First-principles data

Formula; Symmetry; Case; Method; Remark; Result
cubic ordered Ga0.875Al0.125P; #216; P_i center; r²SCAN with HSE06 band edges; -; "transition level above valence band (+1/0) 0.95 eV; transition level below conduction band (+1/0) 1.32 eV; transition level above valence band (0/-1) 1.29 eV; transition level below conduction band (0/-1) 0.98 eV"
rhombohedral TlDySe2; #166; Mg_Dy center; r²SCAN+rVV10 with HSE06 band edges; 4f levels left out; "transition level above valence band (0/-1) 0.01 eV; transition level below conduction band (0/-1) 1.69 eV"
w-AlN; -; (C_N + Va_N) complex; HSE06 hybrid DFT; -; "transition level above valence band (0/-1) 4.68 eV; transition level below conduction band (0/-1) 0.92 eV; transition level above valence band (-1/-2) 5.18 eV; transition level below conduction band (-1/-2) 0.42 eV"
bixbyite Y2O3; -; (Al_Y + Ca_Y) complex; HSE06 hybrid DFT; -; "transition level above valence band (0/-1) 1.26 eV; transition level below conduction band (0/-1) 4.40 eV"
Wadsley–Roth Nb9VO25; -; Va_O center, Wyckoff position 8g (0.18, 0.78, 0.01); r²SCAN with HSE06 band edges; "further charges may be stable; By its imaginary polar vibration the perfect crystal would distort at 0 K, and these numbers are for the undistorted form"; "transition level above valence band (+2/+1) 3.50 eV; transition level below conduction band (+2/+1) 0.00 eV; transition level above valence band (+1/0) 3.51 eV; transition level below conduction band (+1/0) 0.00 eV"
BaCuScS3; Cmcm; Sc on Cu's site; r²SCAN with HSE06 band edges; further charges may be stable; "transition level above valence band (+2/+1) 1.64 eV; transition level below conduction band (+2/+1) 0.13 eV; transition level above valence band (+1/0) 1.74 eV; transition level below conduction band (+1/0) 0.03 eV"
rhombohedral MgZnSeS; #160; Sm_Zn center; r²SCAN with HSE06 band edges; "further charges may be stable; 4f levels left out"; "transition level above valence band (+1/-1) 2.93 eV; transition level below conduction band (+1/-1) 0.09 eV"
amorphous Al2O3; -; Os on Al's site, mean over sites; HSE06 hybrid DFT; "this method failed its lab check; a learned potential made the glass"; "transition level above valence band (+3/+2) 0.38 eV; transition level below conduction band (+3/+2) 5.09 eV; transition level above valence band (+2/+1) 1.69 eV; transition level below conduction band (+2/+1) 3.77 eV; transition level above valence band (+1/0) 2.93 eV; transition level below conduction band (+1/0) 2.54 eV"
rutile GeO2; #136; (Va_Ge + Va_O) complex; r2SCAN meta-GGA; "v_Ge–v_O(-4) may not be converged; v_Ge–v_O can rearrange into a lower defect; at or just beyond a band edge in HSE06"; transition level above valence band (-2/-4) 2.97 eV
CuAu-ordered CuAlS2; -; Mg_Al center; HSE06 hybrid DFT; -; "transition level above valence band (0/-1) 0.28 eV; transition level below conduction band (0/-1) 2.48 eV"
orthorhombic HfO2; #29; O_i center; HSE06 hybrid DFT; the host may rearrange around O_i(+2); "transition level above valence band (+2/0) 0.94 eV; transition level below conduction band (+2/0) 5.15 eV"
BaSi2O5; Pnma; K on Ba's site; HSE06 hybrid DFT; further charges may be stable; "transition level above valence band (0/-1) 0.79 eV; transition level below conduction band (0/-1) 5.81 eV"